We ran r2SCAN meta-GGA on KZnBi [P6_3/mmc] and found that its cell volume V is 201.7 Å³ and its number of formula units Z is 2. We ran r²SCAN+rVV10 on NbAsS5 [P-1] and found that its cell volume V (Z = 8) is 1267 Å³.